First-principles data

W5Ge3 (I4/mcm, No. 140), neutral missing Ge atom, site 4a at 0 0 0.25, Ge-rich; DFT (r2SCAN); ΔEf: -0.08 eV
Ta2Nb6AsP7 (Amm2, No. 38), neutral native P interstitial, 32-atom cell, from the pure elements; AM05 (remark: doubtful: it includes the strain energy of another functional's geometry); ΔEf: 2.11 eV
Ta2NbNi3Al6 (Cm, No. 8), neutral Nb-on-Al antisite (site 1 of 6), 36-atom cell, from the pure elements; hybrid DFT (HSE06) (remark: doubtful: it includes the strain energy of another functional's geometry); ΔEf: 0.04 eV
Cs2BiF6 (P-3m1), neutral F interstitial, 27-atom cell, from the pure elements; MS0 (remark: doubtful: it includes the strain energy of another functional's geometry); ΔEf: -1.09 eV
Pt2Pd4GeSi2 (P1, No. 1), neutral Ge-on-Si antisite (site 2 of 2), 27-atom cell, from the pure elements; DFT-PBEsol; ΔEf: 0.85 eV
HfTi3N (Pmn21, No. 31), neutral missing Ti atom (13-fold site), 30-atom cell, from the pure elements; DFT (r2SCAN); ΔEf: 3.09 eV
NiAuAgIn2 (P3m1, No. 156), neutral Ag-on-In antisite (next to 3 Ag, 3 Au, 3 In and 2 Ni), 30-atom cell, from the pure elements; hybrid DFT (HSE06) (remark: doubtful: it includes the strain energy of another functional's geometry); ΔEf: 0.54 eV
CaMg2PAs (P3m1, No. 156), neutral missing Mg atom (next to 1 As and 3 P), 30-atom cell, from the pure elements; DFT (r2SCAN); ΔEf: 3.83 eV
TaNbCo8Al2 (P3m1), neutral Co-on-Al antisite (next to 3 Al, 12 Co and 1 Nb), 36-atom cell, from the pure elements; DFT-PBEsol; ΔEf: 1.17 eV
NdGaO3 (neodymium gallium oxide) (Pnma, No. 62), neutral missing O atom, site 4c at 0.48 0.25 0.58, O-rich; DFT (r2SCAN); ΔEf: 5.76 eV
In6As5Sb (C2, No. 5), neutral In-on-As antisite (site 4 of 5), 36-atom cell, from the pure elements; DFT-PBEsol; ΔEf: 1.78 eV
Pd3Si (Pnma), neutral Si vacancy, Si-rich; DFT (r2SCAN); ΔEf: 2.90 eV
CaPt3P (Pm, No. 6), neutral missing Pt atom (9-fold site), 30-atom cell, from the pure elements; DFT-PBEsol; ΔEf: 1.20 eV
LaRu2Si2 (I4/mmm, No. 139), neutral missing Si atom, Si-rich; DFT (r2SCAN); ΔEf: 4.73 eV
SrLaAgS2Te (Cmcm), neutral S-on-Ag antisite, 36-atom cell, from the pure elements; r²SCAN+rVV10; ΔEf: 1.45 eV
AuAl (P4/nmm, No. 129), neutral missing Al atom, 32-atom cell, Al-rich; hybrid DFT (HSE06) (remark: doubtful: it includes the strain energy of another functional's geometry); ΔEf: 0.53 eV
Zr5TaN6 (C2/m), neutral N vacancy, N-rich; DFT (r2SCAN); ΔEf: 3.14 eV
Cu3NbS3Se (R3m, No. 160), neutral missing Nb atom, 32-atom cell, from the pure elements; hybrid DFT (HSE06) (remark: doubtful: it includes the strain energy of another functional's geometry); ΔEf: 7.72 eV
HfAgZn14 (Amm2, No. 38), neutral missing Zn atom (next to 14 Zn), 32-atom cell, from the pure elements; hybrid DFT (HSE06) (remark: doubtful: it includes the strain energy of another functional's geometry); ΔEf: 0.10 eV
Sb8Se9S3 (P-1, No. 2), neutral missing Se atom, site 2i at 0.02 0.31 0.79, Se-rich; r²SCAN+rVV10; ΔEf: 1.54 eV
Sr2Ag4Zn3In (P-4m2, No. 115), neutral missing Zn atom (4-fold site), 30-atom cell, from the pure elements; DFT (r2SCAN); ΔEf: 0.70 eV
NbCo2Pt (P4/mmm, No. 123), neutral Nb-on-Pt antisite, 32-atom cell, from the pure elements; DFT (r2SCAN); ΔEf: 1.88 eV
NbVI6 (P-31m, No. 162), neutral Nb-on-I antisite, 24-atom cell, from the pure elements; r²SCAN+rVV10; ΔEf: 4.07 eV
Ti4C2AsSe (P-6m2, No. 187), neutral missing Ti atom (site 2 of 2), 32-atom cell, from the pure elements; PET-OMAD-S (machine-learned potential); ΔEf: 5.06 eV
Ti3Mo2Al (P4/mmm, No. 123), neutral Ti-on-Mo antisite, 24-atom cell, from the pure elements; DFT (r2SCAN); ΔEf: 0.14 eV
BaAuZn2Ga (I4mm, No. 107), neutral native Ga interstitial, 25-atom cell, from the pure elements; PET-OMAD-S (machine-learned potential); ΔEf: 0.88 eV
TaW2Mo (Fm-3m, No. 225), neutral missing W atom, 32-atom cell, from the pure elements; BEEF-vdW (remark: doubtful: it includes the strain energy of another functional's geometry); ΔEf: 3.48 eV
Ba2Ga3Al (Fmmm), neutral Ba vacancy (next to 2 Al and 10 Ga), 24-atom cell, from the pure elements; r²SCAN+SOC (remark: doubtful: it includes the strain energy of another functional's geometry); ΔEf: 3.31 eV
Pb3SnSe4 (P-1), neutral Sn vacancy, 32-atom cell, from the pure elements; DFT-PBEsol (remark: doubtful); ΔEf: 1.35 eV
W2Mo2GeSi7 (P4mm, No. 99), neutral missing Ge atom, 48-atom cell, from the pure elements; DFT (r2SCAN); ΔEf: 1.95 eV
LaIrRhSb2 (P4/nmm, No. 129), neutral missing Sb atom (5-fold site), 30-atom cell, from the pure elements; hybrid DFT (HSE06) (remark: doubtful: it includes the strain energy of another functional's geometry); ΔEf: 4.69 eV
TaNb4C5 (R-3m, No. 166), neutral missing Nb atom (site 2 of 2), 40-atom cell, from the pure elements; DFT (r2SCAN); ΔEf: 4.68 eV